formula & space group & method & result \\
\hline
CsAuF$_{4}$ & I-4m2 & r2SCAN & cell volume V (Z = 2) 331.7 Å³ \\
ScV2B6 & P6/mmm & PBEsol & cell volume (Z = 2) 148.9 Å³ \\
C$_{11}$H$_{7}$N & P2$_{1}$ & r2SCAN+rVV10 & unit cell volume 370.5 Å³; number of atoms in the cell 38; volume per atom 9.750 Å³ \\
NbNiAl & I4mm & r2SCAN & volume of the conventional unit cell 84.12 Å³; number of atoms in the cell 6 \\
ZrAgSn & P-62m & LDA & unit-cell volume 176.9 Å³; number of atoms in the cell 9; volume per atom 19.65 Å³ \\
Li$_{2}$BrCl & P4/mmm & PBE & unit cell volume 76.44 Å³; number of formula units Z 1 \\
LaCu$_{2}$Au & Cmcm & r2SCAN+SOC & unit cell volume 322.8 Å³; number of atoms in the cell 16 \\
Y$_{3}$AlN & Cmcm & PBEsol & conventional cell volume 425.1 Å³; number of atoms in the cell 20; volume per atom 21.25 Å³ \\
rock-salt NiO & - & PET-OMAD-S (machine-learned potential) & volume of the unit cell (Z = 4) 68.91 Å³; volume per atom 8.614 Å³ \\
Ta$_{4}$Fe$_{3}$ & P6/mmm & r2SCAN & unit cell volume 104.9 Å³; number of formula units Z 1 \\
La$_{2}$RuOsP$_{2}$O$_{2}$ & P-4m2 & r2SCAN & cell volume V 139.7 Å³; number of formula units Z 1 \\
MgLi$_{2}$P & Pnma & r2SCAN & volume of the unit cell 269.0 Å³; number of formula units Z 4 \\